NiAs-type MoN in P63/mmc, Vac_N migration, path: the easiest that leads in all three directions by r²SCAN on a learned potential's paths -> 3D migration barrier 4.04 eV
LiMo3O10Rb in Pnma, Vac_Li migration, ion charge: 1, path: the easiest that leads in all three directions by r²SCAN on a learned potential's paths -> 3D migration barrier 1.36 eV